Simulation summary

With r²SCAN, we obtain for Ga3Ni2Pd (P4/mmm, no. 123) an unscreened Drude plasma energy of 6.93 eV, a lowest principal unscreened plasma frequency of 6.60 eV, a lowest plasmon excitation energy of 17.43 eV, an α_s (opaque sample) of 37 %, a visible light transmittance of a 10 nm film of 36 % and a width of the hyperbolic region of 0.00 eV.